Er2HfS5 (Pnma, no. 62), H_{i} center
functional: HSE06 hybrid DFT
remark: 4f levels left out
(+/-) thermodynamic transition level above the valence band edge: 1.50 eV
(+/-) thermodynamic transition level below the conduction band edge: 0.58 eV

CoNiAs (P4/nmm, no. 129)
functional: r2SCAN meta-GGA
formation energy per atom: -0.18 eV/atom

TiIr4Al3 (I4/mmm, no. 139)
functional: r2SCAN meta-GGA
Bader volume averaged over Ti sites: 8.4 Å³
Bader volume averaged over Ir sites: 22.3 Å³
Bader volume averaged over Al sites: 4.4 Å³

Cr2CoIr9 (P4/mmm, no. 123)
functional: r2SCAN + spin-orbit coupling
MCA constant: -6.70 MJ/m³
magnetic anisotropy ΔE: -2.3 meV per magnetic atom